First-principles data

With r2SCAN shifted to the HSE06 gap, we obtain for monoclinic AgAsOS in P2$_1$, No. 4 a refractive index n in the crystallographic c direction at λ = 589 nm of 2.39, an index of refraction along b at a wavelength of 589 nm of 2.47 and a refractive index at 589 nm normal to the bc plane of 2.52.

Calculations on hexagonal RbCuSe in P6$_3$/mmc, No. 194 with GGA-PBEsol yield a Voigt–Reuss–Hill shear modulus of 23.71 GPa, a polycrystalline Young's modulus (Hill) of 59.34 GPa, an elastic stiffness coefficient c$_{11}$ of 97.19 GPa, an elastic stiffness coefficient c$_{12}$ of 37.96 GPa and an elastic stiffness coefficient c$_{13}$ of 14.72 GPa.

With HSE06 hybrid DFT, we obtain for SmIO5 in C2/c a volumetric mass density of 5.95 g/cm^3 and an energy relative to competing phases of 57 meV per atom.

With r2SCAN meta-GGA, we obtain for rhombohedral Ba$_2$IrCuGa$_6$ in R$\bar{3}$m, No. 166 a volume-normalised absorption cross-section of a small spherical particle in water over 400–700 nm of 17 μm²/μm³ and a volume-normalised absorption cross-section of a small spherical particle in water over 700–1350 nm of 5.6 μm²/μm³.